| Formula | Symmetry | Theory | Result |
|---|---|---|---|
| InO(OH) | Pmn2_1 | phonons at Γ and the response to a field (r²SCAN) | static permittivity, as AMSET was given it 10.3; polar phonon's effective energy 66 meV |
| rubidium gold telluride RbAuTe | P6_3/mmc | r²SCAN+rVV10 | energy of formation -0.74 eV per atom |
| intermetallic Mg2Co2Al | Immm | r2SCAN | energy of formation 0.02 eV per atom |
| LiUBr2Cl4 | C2 | r²SCAN+rVV10 | energy of formation -1.86 eV per atom |